DFT results

| crystal | symmetry | functional | direct absorption edge (α = 1 μm⁻¹) [eV] | calculated energy difference ΔE (absorption onset minus band gap) [eV] | direct absorption edge (α = 10 μm⁻¹) [eV] | direct-transition absorption coefficient α(589 nm) [per μm] | maximum theoretical PV efficiency for a 0.5-micrometer-thick absorber (direct absorption only) [%] |
|---|---|---|---|---|---|---|---|
| F₄NiSr | Cmc2₁ | r2SCAN+U shifted to the HSE06 gap | 6.47 | 0.06 | 6.99 | 0.00 | 0.0 |
| Bi₂HgO₄ | C2/m | r2SCAN+rVV10 shifted to the HSE06 gap | 3.41 | 0.36 | 3.66 | 0.00 | 1.5 |
| C₉H₂₇Ge₄ | R-3 | r2SCAN+rVV10 shifted to the HSE06 gap | 5.17 | 0.04 | 5.46 | 0.00 | 0.0 |
| strontium manganite (SrMnO₃) | C2/m | r2SCAN+U shifted to the HSE06 gap | 4.18 | 0.25 | 4.43 | 0.00 | 0.0 |
| Ge₂NaO₆Sc | C2/c | r2SCAN shifted to the HSE06 gap | 5.95 | 0.32 | 6.49 | 0.00 | 0.0 |
| FHgNaO₄S | C2/c | r2SCAN shifted to the HSE06 gap | 4.57 | 0.86 | 5.25 | 0.00 | 0.0 |
| C₁₃H₁₄CdCl₂N₂ | P2/c | r2SCAN+rVV10 shifted to the HSE06 gap | 4.19 | 0.36 | 4.30 | 0.00 | 0.0 |
| cesium dititanate (Cs₂Ti₂O₅) | C2/m | r2SCAN shifted to the HSE06 gap | 5.18 | 0.01 | 5.52 | 0.00 | 0.0 |